{"compound": "BaNi(SeO4)2", "space_group": "R-3", "system": "at 300 K", "method": "r²SCAN+U", "frequency at 50% cumulative lattice thermal conductivity for 100 nm grains [cm^-1]": 70, "frequency at 90% cumulative lattice thermal conductivity for 100 nm grains [cm^-1]": 185}
{"compound": "CuAu-I Ga0.5Al0.5As", "system": "at 2 GPa", "measured": "Ga0.5Al0.5As (alloy, F-43m) at ambient pressure: thermal conductivity = 11 W/(m K) (alloy)", "method": "PBEsol", "minimum optical phonon frequency ω_min at the Γ point (imaginary modes negative) [cm^-1]": 78.10, "mean phonon thermal conductivity κ_ph at a temperature of 300 K [W m-1 K-1]": 37.21, "in-plane (⊥ c) lattice thermal conductivity at 300 K [W m-1 K-1]": 39.01, "lattice thermal conductivity parallel to c (300 K) [W m-1 K-1]": 33.62, "Tr(κ_L)/3 at 300 K with zero isotopic mass variance [W m-1 K-1]": 37.70}
{"compound": "EuGa2Si2O8", "space_group": "P-3", "method": "r2SCAN", "rms atomic displacement of europium per Cartesian direction at 0 K [Å]": 0.039, "rms atomic displacement of gallium per Cartesian direction at 0 K [Å]": 0.038, "rms atomic displacement of silicon per Cartesian direction at 0 K [Å]": 0.042, "rms atomic displacement of oxygen per Cartesian direction at 0 K [Å]": 0.061}
{"compound": "Na3InCl6", "space_group": "P-31c", "method": "r²SCAN+rVV10", "B_0 [GPa]": 23}